Calculated properties

| formula | space group | functional | absorption threshold for vertical transitions at α = 1 μm⁻¹ [eV] | calculated absorption onset energy minus bandgap [eV] | absorption threshold for vertical transitions at α = 10 μm⁻¹ [eV] | direct absorption coefficient at 589 nm [per μm] | photovoltaic efficiency limit of a 0.5 μm film from direct optical transitions [%] |
|---|---|---|---|---|---|---|---|
| Mg2Fr3H7 | I4/mmm, No. 139 | r2SCAN shifted to the HSE06 gap | 4.20 | 0.58 | 4.48 | 0.00 | 0.0 |
| Y3SeBr7 | P3m1, No. 156 | r2SCAN+rVV10 shifted to the HSE06 gap | 4.23 | 0.21 | 4.37 | 0.00 | 0.0 |
| C6H10N18O4 | P21/c, No. 14 | r2SCAN+rVV10 shifted to the HSE06 gap | 3.23 | 0.09 | 3.23 | 0.00 | 2.4 |
| Be2MgF6 | C2/c, No. 15 | r2SCAN shifted to the HSE06 gap | 10.59 | 0.26 | 11.18 | 0.00 | 0.0 |
| C8H6CuN8 | C2/c, No. 15 | r2SCAN+rVV10 shifted to the HSE06 gap | 3.74 | 0.02 | 3.86 | 0.00 | 0.4 |
| CuSr2F6 | Cmce, No. 64 | r2SCAN shifted to the HSE06 gap | 7.61 | 2.06 | 7.88 | 0.00 | 0.0 |
| OsRb2O3 | P63/m, No. 176 | r2SCAN+rVV10 shifted to the HSE06 gap | 3.24 | 0.01 | 3.26 | 0.00 | 0.6 |
| HgCaP2O7 | P-1, No. 2 | r2SCAN shifted to the HSE06 gap | 4.77 | 0.77 | 5.58 | 0.00 | 0.0 |